{"compound": "Sr3Cu2O5", "space_group": "Immm", "method": "r2SCAN", "B/G": 1.75, "longitudinal acoustic velocity [km/s]": 5.97, "transverse elastic wave velocity v_t [km/s]": 3.40, "mean sound velocity v_m [km/s]": 3.78, "Debye characteristic temperature [K]": 468, "κ_min [W/mK]": 1.2}
{"compound": "W₂O₂I₅Br₃", "space_group": "P1", "method": "rVV10", "modulus of rigidity (Hill average) [GPa]": 16.10, "polycrystalline Young's modulus (Hill) [GPa]": 40.93, "largest normal-mode wavenumber at the simulation cell's Brillouin-zone center [cm-1]": 794.9, "mixing enthalpy with respect to I4 WOBr₄ and I4 WOI₄ [meV/atom]": 2.896, "Poisson's ratio (Voigt–Reuss–Hill average)": 0.271}
{"compound": "CaBaF₄", "space_group": "I4₁/amd", "method": "r2SCAN", "calculated band gap E_g [eV]": 7.38}
{"compound": "B-Ta2O5", "space_group": "C2/c", "system": "interstitial P, in the growth that favours it most", "method": "r²SCAN with HSE06 band edges", "remark": "further charges may be stable", "E_f(q = +5, E_F = E_VBM) [eV]": -13.37, "E_f(q = +3, E_F = E_VBM) [eV]": -7.41, "E_f(q = +1, E_F = E_VBM) [eV]": 1.08, "E_f(q = 0, E_F = E_VBM) [eV]": 5.00, "E_f(q = -1, E_F = E_VBM) [eV]": 8.36, "E_f(q = -3, E_F = E_VBM) [eV]": 17.46}
{"compound": "Sn₂PaK₃S₆", "space_group": "C2/m", "system": "Pa antisite on the Sn site, defect formation energy minimized over growth conditions", "method": "r²SCAN+rVV10 with HSE06 band edges", "remark": "further charges may be stable", "formation energy with the Fermi level at midgap [eV]": 0.99}
{"compound": "IrSrGe₂", "space_group": "Cmcm", "method": "r2SCAN", "interband contribution to ε_2 at 3 eV": 7.1, "interband contribution to ε_2 at 5 eV": 5.9}
{"compound": "ZrHf₄Mg₂", "space_group": "Cmmm", "method": "r2SCAN", "n(Hf 5d) per atom summed over filled states": 3.1, "centre of gravity of the occupied Hf 5d states with respect to the Fermi energy [eV]": -1.61, "n(Zr 4d) per atom summed over filled states": 3.2, "centre of gravity of the occupied Zr 4d states with respect to the Fermi energy [eV]": -1.35}
{"compound": "VNb₃Se₆", "space_group": "P6₃22", "method": "r2SCAN", "stiffness coefficient c11 [GPa]": 176, "stiffness coefficient c12 [GPa]": 46.3, "stiffness coefficient c13 [GPa]": 40.5, "stiffness coefficient c33 [GPa]": 131, "stiffness coefficient c44 [GPa]": 64.7}
{"compound": "Sn₂Ga₃Ca₃O₁₂", "space_group": "Ia-3d", "method": "r2SCAN", "cell volume per atom [Å^3/atom]": 12.5}
{"compound": "PtCaGeSi₂", "space_group": "I4mm", "method": "r2SCAN", "heat of formation [eV/atom]": -0.64}
{"compound": "Sn₂GaY₂", "space_group": "C2/m", "method": "MACE-MPA-0 (machine-learned potential)", "bulk modulus K [GPa]": 59}
{"compound": "Tl₂TeF", "space_group": "C2/m", "method": "r²SCAN+rVV10", "exfoliation energy [meV Å⁻²]": 18.9, "per-atom exfoliation energy [meV/atom]": 96, "exfoliation energy relative to a lower-energy bulk stacking [meV Å⁻²]": 19.9}